First-principles data

* monoclinic CaYSc (space group C2/m, No. 12): DFT-r2SCAN E_above_hull 98 meV/atom, energy of cohesion 3.31 eV atom⁻¹, N(E_F) 0.93 per eV per atom, bare Sommerfeld coefficient 6.60 mJ/(mol K²), density 2.92 g/cm^3
* monoclinic Sc3RuSi3 (space group C2/m, No. 12): DFT-r2SCAN E_above_hull 9 meV/atom, energy of cohesion 5.54 eV atom⁻¹, N(E_F) 0.42 per eV per atom, bare Sommerfeld coefficient 6.93 mJ/(mol K²), density 4.36 g/cm^3
* monoclinic Ba6BiS2I3 (space group C2/m, No. 12): r2SCAN+rVV10 E_above_hull 8 meV/atom, energy of cohesion 4.09 eV atom⁻¹, N(E_F) 0.38 per eV per atom, bare Sommerfeld coefficient 10.9 mJ/(mol K²), density 5.19 g/cm^3, spin-orbit-corrected formation energy per atom -1.876 eV atom⁻¹
* tetragonal BaPtSn2Si (space group I4mm, No. 107): DFT-r2SCAN E_above_hull 48 meV/atom, energy of cohesion 4.46 eV atom⁻¹, N(E_F) 0.30 per eV per atom, bare Sommerfeld coefficient 3.55 mJ/(mol K²), density 8.13 g/cm^3, spin-orbit-corrected formation energy per atom -0.672 eV atom⁻¹
* MgCu4Sb2 (space group P42/mnm): DFT-r2SCAN E_above_hull 121 meV/atom, energy of cohesion 3.22 eV atom⁻¹, N(E_F) 0.21 per eV per atom, bare Sommerfeld coefficient 3.50 mJ/(mol K²), density 7.06 g/cm^3, spin-orbit-corrected formation energy per atom -0.021 eV atom⁻¹
* cubic RhNi3 (space group Pm-3m, No. 221), (111) surface plane, d_slab = 8.2 Å: PBEsol+DMFT Sommerfeld constant 36.428 mJ/(mol K²)
* Y2Ir2Al (space group Immm): DFT-r2SCAN E_above_hull 0.0 meV/atom, energy of cohesion 6.21 eV atom⁻¹, N(E_F) 0.46 per eV per atom, bare Sommerfeld coefficient 5.40 mJ/(mol K²), density 9.70 g/cm^3, spin-orbit-corrected formation energy per atom -0.986 eV atom⁻¹
* cubic V2WMo (space group Fm-3m, No. 225), with the lattice vectors of Ta2WMo: PBEsol+DMFT Sommerfeld constant 12.532 mJ/(mol K²)
* trigonal FeThI (space group P-3m1, No. 164): r2SCAN+rVV10 E_above_hull 0.0 meV/atom, energy of cohesion 4.88 eV atom⁻¹, N(E_F) 0.42 per eV per atom, bare Sommerfeld coefficient 2.97 mJ/(mol K²), density 7.91 g/cm^3, spin-orbit-corrected formation energy per atom -0.643 eV atom⁻¹
* monoclinic Ca3Cu4Ga2 (space group C2/m, No. 12): DFT-r2SCAN E_above_hull 0.0 meV/atom, energy of cohesion 3.36 eV atom⁻¹, N(E_F) 0.42 per eV per atom, bare Sommerfeld coefficient 9.00 mJ/(mol K²), density 4.80 g/cm^3
* cubic MgZr3N (space group Pm-3m, No. 221): DFT-PBEsol lowest zone-center optical phonon frequency (negative if imaginary) 175.1 cm⁻¹, average linear CTE at 300 K 6.447 ppm/K, thermodynamic Grüneisen parameter γ_th at 300 K 1.291, heat capacity at 300 K under constant pressure 111.25 J/(mol K), S(298.15 K) 136.45 J/(mol K)
* orthorhombic Ta2Co3Al (space group Cmmm, No. 65): PBEsol+DMFT Sommerfeld constant 20.196 mJ/(mol K²)
* cubic LaNi4Sn12 (space group Im-3, No. 204): DFT-r2SCAN E_above_hull 38 meV/atom, energy of cohesion 3.84 eV atom⁻¹, N(E_F) 0.40 per eV per atom, bare Sommerfeld coefficient 15.8 mJ/(mol K²), density 7.71 g/cm^3, spin-orbit-corrected formation energy per atom -0.208 eV atom⁻¹
* MnPt3Te8 (space group R-3m): r2SCAN+rVV10 E_above_hull 42 meV/atom, energy of cohesion 3.87 eV atom⁻¹, N(E_F) 0.27 per eV per atom, bare Sommerfeld coefficient 7.4 mJ/(mol K²), density 8.43 g/cm^3, spin-orbit-corrected formation energy per atom -0.367 eV atom⁻¹
* tetragonal WRu5Si4 (space group P4/mmm, No. 123): DFT-r2SCAN E_above_hull 2 meV/atom, energy of cohesion 6.36 eV atom⁻¹, N(E_F) 0.25 per eV per atom, bare Sommerfeld coefficient 5.9 mJ/(mol K²), density 10.41 g/cm^3, spin-orbit-corrected formation energy per atom -0.538 eV atom⁻¹
* tetragonal Sc2NiAg (space group P4/mmm, No. 123): DFT-r2SCAN E_above_hull 2 meV/atom, energy of cohesion 4.26 eV atom⁻¹, N(E_F) 0.72 per eV per atom, bare Sommerfeld coefficient 6.80 mJ/(mol K²), density 6.01 g/cm^3
* B19 TiAu (space group Pmma, No. 51): PBEsol+DMFT Sommerfeld constant 13.220 mJ/(mol K²)
* orthorhombic Ti3Pd4Al (space group Pmma, No. 51): DFT-r2SCAN E_above_hull 42 meV/atom, energy of cohesion 4.88 eV atom⁻¹, N(E_F) 0.77 per eV per atom, bare Sommerfeld coefficient 14.48 mJ/(mol K²), density 8.12 g/cm^3
* Se60Sb20Te20 glass: r2SCAN+rVV10 (remark: a learned potential made the glass) vibrational entropy (300 K) 5.59 k_B per atom, zero-point energy (ZPE) 20.7 meV/atom
* trigonal RbSc3Hf2N6 (space group P-3m1, No. 164), element: Rb: r2SCAN, harmonic, at constant volume harmonic heat capacity C_V at 298 K (r2SCAN) 232 J/(mol K)
* NbPtS2Se2 (space group Pm): PBEsol+DMFT Sommerfeld constant 7.482 mJ/(mol K²)
* monoclinic Sr2Bi2O2Se3 (space group C2/m, No. 12): DFT-r2SCAN phonon entropy at 50 K 55.8 J/(mol K), phonon entropy at 100 K 141.3 J/(mol K), phonon entropy at 200 K 261.9 J/(mol K), phonon entropy at 298 K 342.9 J/(mol K), phonon entropy at 600 K 493.2 J/(mol K), phonon entropy at 1000 K 605.7 J/(mol K)
* tetragonal ZrRu2Zn (space group P4/mmm, No. 123): DFT-r2SCAN E_above_hull 81 meV/atom, energy of cohesion 5.28 eV atom⁻¹, N(E_F) 0.85 per eV per atom, bare Sommerfeld coefficient 8.00 mJ/(mol K²), density 9.78 g/cm^3
* α-B: PET-OMAD-S (machine-learned potential) lowest zone-center optical phonon frequency (negative if imaginary) 511.1 cm⁻¹, average linear CTE at 300 K 2.912 ppm/K, in-plane (⊥ c) coefficient of linear thermal expansion at 300 K 1.433 ppm/K, α_c at 300 K 5.871 ppm/K, thermodynamic Grüneisen parameter γ_th at 300 K 0.666, heat capacity at 300 K under constant pressure 11.02 J/(mol K) [experiment: B (phase not stated): linear thermal expansion coefficient 5 10⁻⁶/K (296 K, boron fibre, density 2.4 g/cm3), linear thermal expansion coefficient 5 10⁻⁶/K (273 to 373 K); B (β, R-3m): linear thermal expansion coefficient 5 10⁻⁶/K (273 to 373 K); B (β, rhombohedral, R-3m): Grüneisen parameter 1 (high-temperature value, thermal expansion); B (β-rhombohedral, R-3m): heat capacity 2.65 cal/(mol K) (298 K)]